Simulation summary

According to PET-OMat-S (machine-learned potential), tetragonal La2 O4 Zn1 in I4/mmm, no. 139 has a volume per atom of 15 A^3/atom.

According to PET-OMat-S (machine-learned potential), PtB3 in P-6m2 has a volume per atom of 9 A^3/atom.

According to DFT (LDA), cubic Cs2 F6 Hg1 Na1 in Fm-3m, no. 225 (at 4 GPa) has a volume per atom of 16 A^3/atom.

According to DFT (r2SCAN), rhombohedral Al3 Ga1 Mg2 O8 in R3m, no. 160 has a volume per atom of 10 A^3/atom.

According to PBE+U, Ca4VBi5O13 in Pm has a volume per atom of 16 A^3/atom.

According to DFT (r2SCAN), La2PtGe2 in C2/m has a volume per atom of 25 A^3/atom.

At the HSEsol level, tetragonal Ag1 Ca2 Cd1 in P4/mmm, no. 123 shows a volume per atom of 26 A^3/atom.

According to OFR2, AlBNP in Pmm2 (+2.4% uniaxial strain along [001]) has a volume per atom of 11 A^3/atom.

According to DFT (PBEsol), tetragonal Ag3 In1 Sb2 in I4/mmm, no. 139 has a volume per atom of 23 A^3/atom.

According to DFT (PBEsol), hexagonal Ta<sub>2</sub>N in P-31m, no. 162 (+1.2% uniaxial strain along [1-100]) has a volume per atom of 13 A^3/atom.

According to r²SCAN+rVV10, tetragonal Hg1 Pb4 Se5 in I4/mmm, no. 139 has a volume per atom of 28 A^3/atom.

According to DFT (r2SCAN), orthorhombic Mo1 N4 Ti2 in Cmcm, no. 63 has a volume per atom of 11 A^3/atom.